Calculations on Zr<sub>2</sub>TiS<sub>2</sub>Se<sub>4</sub> [P3m1] (+2% (0001) biaxial strain, out-of-plane dimension fixed) with HSE06+D3(BJ) yield a computed energy gap of 0.81 eV. Calculations on CaNdAlO<sub>4</sub> [I4mm] with HSE06 with spin-orbit coupling where it matters, over all directions (remark: without spin-orbit coupling) yield an effective mass of electrons of 0.56 m_0. Calculations on ZnIn2S4 [P63mc] with r2SCAN+rVV10 shifted to the HSE06 gap yield a computed onset–gap separation (E<sub>onset</sub> − E<sub>gap</sub>) of 0.62 eV, a direct absorption edge (α = 10 μm⁻¹) of 2.66 eV, a direct optical absorption coefficient α at λ = 589 nm of 3.6 per μm and an ideal solar cell efficiency for a 0.5 μm thick absorber with direct absorption only of 24.4 %. With DFT-r2SCAN, we obtain for a (001) slab of YScN<sub>2</sub> [I4<sub>1</sub>/amd] (d<sub>slab</sub> = 13.9 Å) an E<sub>vac</sub> − E<sub>CBM</sub> of 2.89 eV. With DFT-r2SCAN, we obtain for a (110) slab of L12 ScPt<sub>3</sub> (ScPt-terminated, with 2 Pt beneath and, on the other side, terminated by 2 Pt, with ScPt beneath) an average surface formation energy of 2.20 J/m² and a mean direction-averaged surface stress (tensile positive) of 1.0 N/m. Calculations on CdVI<sub>4</sub> [C2/m] with r2SCAN+U+rVV10 yield an effective mass of electrons of 0.65 m_0. Calculations on K2UW2O10 [Pnma] with DFT-r2SCAN yield a computed energy gap of 2.49 eV. With DFT-PBEsol, we obtain for WTiSi<sub>2</sub>C<sub>4</sub> [P3m1] (ordered, space group P3m1, 40% unlike pairs) (remark: doubtful: the average over energy may be far from the value at the Fermi level itself, and can even change the other way) a mean density of states in a window of roughly ±0.4 eV centred on E<sub>F</sub> of 0.271 states/eV per atom. Calculations on AgZnVO<sub>4</sub> [I-4] with DFT-r2SCAN yield a hole eff. mass (ab plane) of 7.2 m_0 and an effective mass of holes in the c direction of 8.9 m_0. With DD-RSH-CAM, we obtain for Rb₄OBrI [I4mm] (on the lattice of K4OBrI) a computed energy gap of 3.88 eV. Calculations on the (010) surface of Sr2ZnHfS5 [Cmc21] (ending in half a plane of S over Zn, S, Sr, Sr, S, S and Hf, from the bulk band edges) with DFT-r2SCAN yield an E<sub>vac</sub> − E<sub>CBM</sub> of 5.11 eV. Calculations on SrNiTeO<sub>6</sub> [P312] with r2SCAN+U (remark: signs depend on the cell's orientation) yield a piezoelectric strain tensor component d<sub>14</sub> of -4.4 pC/N and a piezoelectric strain tensor component d<sub>22</sub> of -3.1 pC/N. With RS-DDH, we obtain for Ga<sub>In</sub> (site 1 of 5) in In<sub>5</sub>AlP<sub>5</sub>As [Pm] (1 out of 20) a computed largest gap near E<sub>F</sub> of 1.348 eV and a computed HOMO-LUMO energy gap ΔE<sub>HL</sub> of 1.348 eV. With DFT-HSE06, we obtain for Tl<sub>3</sub>Sr<sub>2</sub>BiO<sub>8</sub> [R3m] a computed energy gap of 2.36 eV. Calculations on W(N3)6 [P-3] with DD-RSH-CAM with spin-orbit coupling yield a computed energy gap of 3.86 eV. With r2SCAN + SOC, we obtain for Sc<sub>3</sub>RhC<sub>4</sub> [C2/m] (remark: The undoped crystal's own electrons and holes change the coefficient by 10 μV/K or more up to 10²¹ per cm³ at 300 K, up to 10²¹ at 600 K and up to 10²¹ at 900 K, and the second set's often at heavier doping and lower temperature too. Those values hang on the overlap, and on giving electrons and holes the same relaxation time. r2SCAN can close a real gap) an undoped Seebeck coefficient along the best-conducting direction at 300 K of 14 uV/K, an undoped Seebeck coefficient along the best-conducting direction at 600 K of 20 uV/K, an undoped Seebeck coefficient along the best-conducting direction at 900 K of 23 uV/K, an undoped Seebeck coefficient along the second-best conducting direction at 300 K of 33 uV/K, an undoped Seebeck coefficient along the second-best conducting direction at 600 K of 22 uV/K and an undoped Seebeck coefficient along the second-best conducting direction at 900 K of 15 uV/K.